First-principles data

Compound & Symmetry & Method & Result \\
\hline
ScZrN$_{2}$ & P4/mmm, No. 123 & PET-OMAD-S (machine-learned potential) & volume of the conventional unit cell (Z = 1) 45.70 Å³; volume per atom 11.42 Å³ \\
Ti2NbAl3 & Cmmm & HSE06 & volume of the conventional unit cell (Z = 2) 193.6 Å³ \\
PbCu$_{16}$Cd$_{7}$Si$_{8}$Se$_{24}$S$_{8}$ & Cm, No. 8 & r2SCANh & volume of the conventional unit cell 2776 Å³; number of formula units Z 2 \\
AgAlGeS$_{4}$ & I$\bar{4}$, No. 82 & TM & volume of the conventional unit cell (Z = 2) 299.0 Å³ \\